Calculated properties

orthorhombic Ti2Ge3Si (C2221), dilute Ga impurity by r2SCAN (remark: it replaces Si; with a chemical potential of -0.27 eV for the replaced atom) => solution enthalpy referenced to the pure solute element -0.15 eV